Simulation summary

r2SCAN run on Hf2N [P4_2/mnm, tetragonal], (101) surface plane finished: surface energy γ = 2.6 J/m^2
r2SCAN run on Cs3TeO3Cl [P3m1, trigonal], (11-20) surface plane finished: surface energy γ = 0.1 J/m^2